- LiPbMnCl6 (P-31c, no. 163): r2SCAN+U energy above the convex hull 43 meV atom⁻¹, density of states at the Fermi level 0.38 per eV per atom, bare Sommerfeld coefficient 8.10 mJ/(mol K²), ρ_calc 3.65 g/cc, formation energy with SOC -1.404 eV atom⁻¹